| crystal | space group | theory | result |
|---|---|---|---|
| TaZr2Te6 | C2/m, monoclinic | r2SCAN+D3(BJ) | cell volume V (Z = 2) 528.4 Å³ |
| SnHf2Pb3O9 | P3m1, trigonal | r2SCAN | cell volume V 212.8 Å³; number of atoms in the cell 15 |
| Zn3Ge3N4 | Pc, monoclinic | r2SCAN | cell volume V 1022 Å³; number of atoms in the cell 80; volume per atom 12.77 Å³ |
| orthorhombic GeS2 | Fdd2 | HSE06+D3 | cell volume V (72 atoms) 1765 Å³ |
| Rb4SCl2 | I41/amd, tetragonal | r2SCAN+rVV10 | cell volume V (Z = 4) 1028 Å³; volume per atom 36.72 Å³ |
| NiAgAl2 | Fm-3m | LDA | cell volume V 213.5 Å³; number of atoms in the cell 16 |
| Cd3MgSeTe3 | R3m, rhombohedral | PBEsol | cell volume V (hexagonal axes) 773.6 Å³; number of formula units Z 3 |
| YMg2Ga6 | P6/mmm | r2SCAN | cell volume V 170.3 Å³; number of formula units Z 1 |
| Rh2TiHfBa2P4 | C222, orthorhombic | AM05 | cell volume V 412.9 Å³; number of atoms in the cell 20; volume per atom 20.65 Å³ |
| Pt3Ni2 | P4/m, tetragonal | r2SCAN | cell volume V (10 atoms) 136.3 Å³ |
| Nb2CaSrO6 | I-42m, tetragonal | r2SCAN | cell volume V (20 atoms) 255.2 Å³ |
| LiSr3 | Fm-3m, cubic | PBEsol | cell volume V (16 atoms) 728.7 Å³ |
| PbCd3Sn4Se2Te6 | Pm, monoclinic | PET-OMAD-S (machine-learned potential) | cell volume V (16 atoms) 455.3 Å³ |
| wurtzite GaN | - | Tersoff (force field) | cell volume V (Z = 2) 45.52 Å³; volume per atom 11.38 Å³ |
| HfIn2I4Br2 | C2/m, monoclinic | r2SCAN+rVV10 | cell volume V 653.8 Å³; number of formula units Z 2 |
| antifluorite K2Te | - | PET-OMAD-S (machine-learned potential) | cell volume V 530.0 Å³; number of atoms in the cell 12 |